{"formula": "Ba2CdAs2", "sg": "Ibam", "xc": "r2SCAN+rVV10", "shear modulus G [GPa]": 18, "Young's modulus [GPa]": 48}
{"formula": "triclinic In6IrSe2S", "sg": "P1", "xc": "r2SCAN+rVV10", "shear modulus G [GPa]": 15.4, "Young's modulus [GPa]": 41.1, "lateral contraction ratio ν": 0.33, "density [g/cm^3]": 6.61, "B [GPa]": 37.8, "universal anisotropy index (5G_V/G_R + K_V/K_R − 6)": 1.0}
{"formula": "orthorhombic La2InAl5 intermetallic", "sg": "Amm2", "xc": "DFT-r2SCAN", "shear modulus G [GPa]": 39.0, "Young's modulus [GPa]": 97.1, "lateral contraction ratio ν": 0.24, "density [g/cm^3]": 4.71, "B [GPa]": 62.6, "universal anisotropy index (5G_V/G_R + K_V/K_R − 6)": 1.3}
{"formula": "FeCo4Ni7", "sg": "P-1", "xc": "DFT-r2SCAN", "shear modulus G [GPa]": 104, "Young's modulus [GPa]": 268, "lateral contraction ratio ν": 0.29, "density [g/cm^3]": 9.09, "B [GPa]": 215, "universal anisotropy index (5G_V/G_R + K_V/K_R − 6)": 1.3}
{"formula": "tetragonal YTi2Rh3 intermetallic", "sg": "P4/mmm", "xc": "DFT-r2SCAN", "shear modulus G [GPa]": 54.8, "Young's modulus [GPa]": 148, "lateral contraction ratio ν": 0.35, "density [g/cm^3]": 8.29, "B [GPa]": 160, "universal anisotropy index (5G_V/G_R + K_V/K_R − 6)": 0.23}
{"formula": "monoclinic Pd4Zn3In2 intermetallic", "sg": "C2/m", "xc": "DFT-r2SCAN", "shear modulus G [GPa]": 31.8, "Young's modulus [GPa]": 88.5, "lateral contraction ratio ν": 0.39, "density [g/cm^3]": 10.1, "B [GPa]": 133}
{"formula": "Bi2InSe4", "sg": "R-3m", "xc": "r2SCAN+rVV10", "shear modulus G [GPa]": 12.0, "Young's modulus [GPa]": 32.4, "lateral contraction ratio ν": 0.35, "density [g/cm^3]": 7.27, "B [GPa]": 35.7, "universal anisotropy index (5G_V/G_R + K_V/K_R − 6)": 3.6}